Compound	Symmetry	System	Theory	Remark	Result
Ra₃ThS₇	No. 44	-	r2SCAN+rVV10	-	mean Bader charge (Ra) 1.51 e; mean Bader charge (Th) 2.36 e; mean Bader charge (S) -0.99 e
NiRh5Zn4	P4/mmm	-	r²SCAN	-	electrons per atom (filled shells, Ni 3d) 8.6; band centre from the Fermi level (filled shells, Ni 3d) -2.35 eV; electrons per atom (filled shells, Rh 4d) 8.6; band centre from the Fermi level (filled shells, Rh 4d) -2.13 eV; electrons per atom (filled shells, Zn 3d) 10; band centre from the Fermi level (filled shells, Zn 3d) -6.77 eV
Mg₃Ag₇Zn₂	No. 139	-	r²SCAN	-	width of hyperbolic range 0.00 eV; mean interband ε2 from 800 to 2500 nm 14
PbZrN₂	No. 166	-	PBEsol	-	formation energy -0.7 eV/atom
La₃Cu₄P₄F₂	No. 139	-	r²SCAN	-	plasma frequency 1.98 eV; rms Fermi velocity 3.82 ×10⁵ m/s; resistivity times mean free path 50.0 ×10⁻¹⁶ Ω m²; lowest plasma frequency 0.35 eV; highest plasma frequency 2.41 eV; resistivity times mean free path along best axis 33.9 ×10⁻¹⁶ Ω m²
ScIn(BO₃)₂	No. 148	-	r²SCAN	-	mean phonon frequency (Sc) 276 cm-1; mean phonon frequency (In) 169 cm-1; mean phonon frequency (B) 897 cm-1; mean phonon frequency (O) 511 cm-1
Ba₂VO₂F₅	No. 2	holes	HSE06+SOC	The holes are so heavy that they may hop rather than move in bands, which the calculation assumes	Seebeck coefficient at 600 K (doping 1e+18 per cm³) 781 μV/K; Seebeck coefficient at 600 K (doping 1e+19 per cm³) 582 μV/K; Seebeck coefficient at 600 K (doping 1e+20 per cm³) 384 μV/K; Seebeck coefficient at 600 K (doping 1e+21 per cm³) 181 μV/K
CaAuCdIn	No. 36	-	r²SCAN	-	wavelength (dip in reflectance) 630 nm; reflectance (dip in reflectance) 53 %
CsCa₈Ga₈GeTa₃Si₆O₄₂	No. 1	-	r2SCANh	-	computed band gap 5.2 eV
LaZrIn2	P4/mmm	-	r²SCAN	-	interband ε2 (0.5 eV) 22; interband ε2 (0.75 eV) 49; interband ε2 (1 eV) 29; interband ε2 (1.25 eV) 26; interband ε2 (1.5 eV) 26; interband ε2 (2 eV) 21
FeAs4	C2221	Se on As's site, site 8c at 0.18 0.19 0.62, in the growth that favours it most	r2SCAN with HSE06 band edges	-	formation energy with Fermi level at valence band top (charge +1) -0.19 eV; formation energy with Fermi level at valence band top (charge 0) 1.21 eV
Be4TeO3	Amm2	-	r²SCAN	-	median energy of the optical transitions 6.720 eV